{"formula": "trigonal TiHfCN", "sg": "No. 156", "xc": "PET-MAD-S 1.6 (machine-learned potential)", "energy of formation [eV per atom]": -1.4}